DFT results

PBEsol+DMFT run on VSn₂PtTe₈ (space group P3̄m1) (remark: doubtful: the cells may be in different spin or electronic states, so their differences needn't come from the stated change) finished: maximum dynamically screened moment of a d shell in the paramagnetic state = 3.113 μB, largest instantaneous d-shell moment m_inst = 3.370 μB
PBEsol+DMFT run on NiPdZn₂As₂ (space group P4̄m2) finished: maximum dynamically screened moment of a d shell in the paramagnetic state = 0.041 μB, largest instantaneous d-shell moment m_inst = 0.943 μB, effective mass enhancement = 1.090
PBEsol+DMFT run on ScMnSi (space group P4/nmm), (100) surface, thickness t = 9.4 Å finished: maximum dynamically screened moment of a d shell in the paramagnetic state = 2.823 μB, largest instantaneous d-shell moment m_inst = 3.130 μB
PBEsol+DMFT run on Na2MnSnSe4 (space group I-4), +2.4% uniaxial strain along [001], other dimensions held finished: maximum dynamically screened moment of a d shell in the paramagnetic state = 4.745 μB, largest instantaneous d-shell moment m_inst = 4.773 μB
PBEsol+DMFT run on TiAlB4 (space group P6/mmm), 1 + 1 superlattice finished: maximum dynamically screened moment of a d shell in the paramagnetic state = 0.157 μB, largest instantaneous d-shell moment m_inst = 1.565 μB, effective mass enhancement = 1.141
PBEsol+DMFT run on Mn₄Co₃ (space group R3̄), substitutional magnesium on the manganese site (Mg_Mn) (next to 6 Co and 2 Mn), 1-in-16 replacement finished: maximum dynamically screened moment of a d shell in the paramagnetic state = 3.266 μB, largest instantaneous d-shell moment m_inst = 3.490 μB
PBEsol+DMFT run on TaPd9Zn2 (space group P4/mmm), neutral Pd vacancy (site 1 of 4), 48-atom cell finished: maximum dynamically screened moment of a d shell in the paramagnetic state = 0.036 μB, largest instantaneous d-shell moment m_inst = 0.750 μB